- Sr (hcp, P63/mmc, 2 atoms per cell, 573 K): cell volume V (measured) 114 Å³, or 57.02 Å³ per atom
- CoNbSn (MgAgAs type, F-43m, 12 atoms per cell, powder): cell volume V (measured) 210.3 Å³, or 17.53 Å³ per atom